Calculated properties

crystal	space group	functional	result
CdZnSe2	Pnma	r²SCAN+rVV10	4d-projected electron count per Cd site in the occupied bands 10; Cd 4d-band center vs. VBM (occupied states) -8.30 eV; 3d-projected electron count per Zn site in the occupied bands 10; Zn 3d-band center vs. VBM (occupied states) -6.57 eV; 4p-projected electron count per Se site in the occupied bands 5.2; Se 4p-band center vs. VBM (occupied states) -2.44 eV
Zr$_{6}$Ru$_{5}$Cu	Immm	DFT-r2SCAN	4d-projected electron count per Zr site in the occupied bands 2.9; DOS-weighted average of E − E$_{F}$ over occupied Zr 4d states -2.73 eV; 4d-projected electron count per Ru site in the occupied bands 7.4; DOS-weighted average of E − E$_{F}$ over occupied Ru 4d states -2.70 eV; 3d-projected electron count per Cu site in the occupied bands 9.7; DOS-weighted average of E − E$_{F}$ over occupied Cu 3d states -3.38 eV
KPbSb	P6$_{3}$mc	r²SCAN+rVV10	5s-projected electron count per Sb site in the occupied bands 1.7; Sb 5s-band center vs. VBM (occupied states) -8.90 eV; 5p-projected electron count per Sb site in the occupied bands 3.7; Sb 5p-band center vs. VBM (occupied states) -2.08 eV
Ba$_{2}$Co(AsO$_{4}$)$_{2}$	P$\bar{1}$	r²SCAN+U	5p-projected electron count per Ba site in the occupied bands 5.9; Ba 5p-band center vs. VBM (occupied states) -10.81 eV; 3d-projected electron count per Co site in the occupied bands 7.2; Co 3d-band center vs. VBM (occupied states) -2.31 eV; 4s-projected electron count per As site in the occupied bands 0.5; As 4s-band center vs. VBM (occupied states) -8.30 eV
Rb$_{2}$AgAsS$_{4}$	P$\bar{1}$	r²SCAN+rVV10	4p-projected electron count per As site in the occupied bands 2.7; 3p-projected electron count per S site in the occupied bands 4.8; S 3p-band center vs. VBM (occupied states) -2.05 eV
Y2Sn3Sb	I41/amd	DFT-r2SCAN	5s-projected electron count per Sb site in the occupied bands 1.6; DOS-weighted average of E − E$_{F}$ over occupied Sb 5s states -9.31 eV; 5p-projected electron count per Sb site in the occupied bands 3.4; DOS-weighted average of E − E$_{F}$ over occupied Sb 5p states -2.80 eV
Ba6Pt2Se	R3	DFT-r2SCAN	5p-projected electron count per Ba site in the occupied bands 6.0; DOS-weighted average of E − E$_{F}$ over occupied Ba 5p states -14.38 eV; 5d-projected electron count per Pt site in the occupied bands 9.5; DOS-weighted average of E − E$_{F}$ over occupied Pt 5d states -2.91 eV; 4p-projected electron count per Se site in the occupied bands 5.5; DOS-weighted average of E − E$_{F}$ over occupied Se 4p states -3.39 eV
BiRhTe	P213	DFT-r2SCAN	5s-projected electron count per Te site in the occupied bands 1.8; Te 5s-band center vs. VBM (occupied states) -11.72 eV; 5p-projected electron count per Te site in the occupied bands 4.1; Te 5p-band center vs. VBM (occupied states) -3.52 eV
La$_{8}$Co$_{3}$	R$\bar{3}$	DFT-r2SCAN	5d-projected electron count per La site in the occupied bands 2.3; DOS-weighted average of E − E$_{F}$ over occupied La 5d states -1.44 eV; 4f-projected electron count per La site in the occupied bands 0.2; DOS-weighted average of E − E$_{F}$ over occupied La 4f states -1.26 eV; 3d-projected electron count per Co site in the occupied bands 7.9; DOS-weighted average of E − E$_{F}$ over occupied Co 3d states -1.69 eV
Mg9In4	I4/m	DFT-r2SCAN	5s-projected electron count per In site in the occupied bands 1.6; DOS-weighted average of E − E$_{F}$ over occupied In 5s states -5.53 eV; 5p-projected electron count per In site in the occupied bands 3.2; DOS-weighted average of E − E$_{F}$ over occupied In 5p states -2.74 eV
Rb$_{2}$LiAg$_{3}$F$_{12}$	R$\bar{3}$	DFT-r2SCAN	4p-projected electron count per Rb site in the occupied bands 6.0; Rb 4p-band center vs. VBM (occupied states) -7.03 eV; 4d-projected electron count per Ag site in the occupied bands 8.9; Ag 4d-band center vs. VBM (occupied states) -2.99 eV; 2p-projected electron count per F site in the occupied bands 5.6; F 2p-band center vs. VBM (occupied states) -2.05 eV
Pb$_{2}$LaSbO$_{6}$	R$\bar{3}$	DFT-r2SCAN	6s-projected electron count per Pb site in the occupied bands 1.8; Pb 6s-band center vs. VBM (occupied states) -5.63 eV; 6p-projected electron count per Pb site in the occupied bands 0.9; Pb 6p-band center vs. VBM (occupied states) -2.51 eV; 5d-projected electron count per La site in the occupied bands 1.2; La 5d-band center vs. VBM (occupied states) -3.17 eV